First-principles data

[HSE06] Li3Ag3CuF8 (C2/m): theoretical band gap = 3.6 eV
[HSE06] barium cerate (Pnma): theoretical band gap = 4.1 eV [expt.: optical gap 3.1 eV (powder, onset of absorption edge, air-annealed, optical transmission)]
[HSE06] FrYPo2 (P63/mmc): theoretical band gap = 1.7 eV
[HSEsol] wurtzite-stannite copper cadmium germanium sulfide: theoretical band gap = 1.8 eV [expt.: band gap 2.05 eV (orthorhombic)]
[mBEEF] SnSi6C (P3m1), at 5 GPa: theoretical band gap = 0.0 eV
[r²SCAN] Sr3TaO6 (P21/c): theoretical band gap = 0.0 eV
[HSE06] Co2PtNi6 (C2/m): theoretical band gap = 0.0 eV
[CAM-B3LYP] mullite-type Bi2Fe4O9, at the r2SCAN+U geometry: theoretical band gap = 6.7 eV [expt.: band gap 2.1 eV (approximate value)]
[r²SCAN+rVV10] MgMnIn4Se8 (R3m): theoretical band gap = 0.0 eV
[HSE06] FrCoAlF6 (Imma): theoretical band gap = 5.2 eV
[revPBE0] MnPdPtO6 (P-31c), spins ferromagnetic: theoretical band gap = 3.1 eV
[HSE06] Ba3Ce2PuO9 (P-3m1): theoretical band gap = 3.0 eV
[HSE06] Ca2VN3 (Cmce): theoretical band gap = 2.4 eV
[r²SCAN] SrPd5P2 (Immm): theoretical band gap = 0.0 eV
[HSE06] Al4Si2O8(OH)F3 (Pc): theoretical band gap = 7.9 eV
[r²SCAN] KSr2AtO6 (R-3): theoretical band gap = 2.0 eV
[r²SCAN] Sc3Ir4Al8 (Fm-3m): theoretical band gap = 0.0 eV
[r²SCAN] Hf2NbN2 (R3m): theoretical band gap = 0.0 eV
[r²SCAN] Co4PdPt4 (I4/mmm): theoretical band gap = 0.0 eV
[HSE06] stillwellite-type calcium borophosphate: theoretical band gap = 7.4 eV
[GW (G₀W₀@r²SCAN)] Sr2SnS4 (Ama2): theoretical band gap = 4.2 eV
[HSE06] Mg2FeWO6 (P21/c): theoretical band gap = 2.3 eV
[r²SCAN] Co2Ir (Pnma): theoretical band gap = 0.0 eV
[r²SCAN] Sr2CdAs2 (Cmc21): theoretical band gap = 1.0 eV
[HSE06] BSi2P (I-42d), at 8 GPa: theoretical band gap = 0.9 eV
[HSE06] K3Tl2AgCl6 (C2/m): theoretical band gap = 4.7 eV
[r²SCAN] Ti2WGe2 (P4/mbm): theoretical band gap = 0.0 eV
[r²SCAN+U] LiBaCeO3 (Cmcm): theoretical band gap = 0.5 eV
[HSE06] CoIrSi (Pnma): theoretical band gap = 0.0 eV
[rSCAN] MoAs2 (P63/mmc), on the lattice of CrAs2: theoretical band gap = 0.0 eV [expt.: unstrained MoAs2 (C2/m): band gap 0 eV (a metal, no gap)]
[LDA] TaNb3Ni2 (Fmm2), with the lattice vectors of TaW3Ni2: theoretical band gap = 0.0 eV
[OFR2] AgAlOSe (P4/nmm): theoretical band gap = 0.0 eV